hexagonal Ag2HfF6 (P-62m, No. 189) by r2SCAN => max. phonon frequency 511 cm-1, average phonon frequency ⟨ω⟩ 242 cm-1, Debye temperature from the first moment of the phonon density of states 465 K, largest phonon band gap 28 cm-1, zero-point vibrational energy 45.1 meV per atom, c_v at 298 K 0.384 J/g·K
tetragonal LaIr4In6 (I-42m, No. 121) by r2SCAN => ε_2^inter(0.5 eV) 91, ε_2^inter(0.75 eV) 43, ε_2^inter(1 eV) 25, ε_2^inter(1.25 eV) 22, ε_2^inter(1.5 eV) 20, ε_2^inter(2 eV) 15
monoclinic Mg6Cd3Tl (P21/m, No. 11) by r2SCAN => average volume per atom 21.7 Å3/atom
tetragonal MgCrPd14 (P4/mmm, No. 123) by r2SCAN => bulk modulus K 169 GPa